Computed values

Compound, Space group, Functional, Density ρ [g/cm³], DOS(EF) [per eV per atom], measured
Mn5Si3, "P63/mcm, #193", DFT (PBEsol), 6.77, 1.08, "density 6.02 g/cm³ (hexagonal, theoretical density)"